1. monoclinic BiGa$_3$N$_4$ (Pm, no. 6): GFN1-xTB (tight binding) volume of the conventional unit cell (8 atoms) 115.1 Å³
2. CsHfSbTe (R3m): r2SCAN+rVV10 conventional cell volume (hexagonal axes) 413.0 Å³, number of formula units Z 3, volume per atom 34.42 Å³
3. bowieite (rhodium(III) sulfide): vdW-DF3-opt2 unit cell volume (Z = 4) 314.0 Å³, volume per atom 15.70 Å³
4. tetragonal TiAu$_4$ (I4/m, no. 87): r2SCAN meta-GGA unit cell volume (10 atoms) 169.5 Å³, volume per atom 16.95 Å³
5. hexagonal SnGe (P-6m2, no. 187): MS-B86bl cell volume 234.2 Å³, number of formula units Z 4, volume per atom 29.27 Å³
6. HfNiAu (Pnma): r2SCAN meta-GGA conventional cell volume 194.6 Å³, number of formula units Z 4
7. MgCoSb2 (R-3m): r2SCAN+rVV10 unit cell volume (hexagonal axes) 251.0 Å³, number of atoms in the cell 12
8. orthorhombic Au$_2$Pd$_2$In$_3$Sn (Pmm2, no. 25): PET-OMAD-S (machine-learned potential) volume of the unit cell 153.9 Å³, number of formula units Z 1